tetragonal ZrNiSi (I4/mmm) by PBEsol+DMFT -> Sommerfeld parameter γ 6.189 mJ/(mol K²)
tetragonal BaNb5O8 (P4/m) by r²SCAN -> E_above_hull 0.0 meV per atom, atomisation energy per atom 6.79 eV/atom, D(EF) 0.13 per eV per atom, band value of the electronic specific heat coefficient 4.3 mJ/(mol K²), density 6.71 g/cm3
rhombohedral ZnSnAs2 (R3m) by r2SCAN+rVV10 -> S_vib(50 K) 22.0 J/(mol K), S_vib(100 K) 56.4 J/(mol K), S_vib(200 K) 110.8 J/(mol K), S_vib(298 K) 147.6 J/(mol K), S_vib(600 K) 215.2 J/(mol K), S_vib(1000 K) 266.0 J/(mol K) [measured: ZnSnAs2 (I-42d): standard entropy = 163.7 J/(mol K)]
Au10In3 with Pb on 1 of 6 In sites by r²SCAN -> volume change relative to the constituent elements -4.76 %, formation energy -0.105 eV/atom, formation energy relative to competing phases 0.012 eV/atom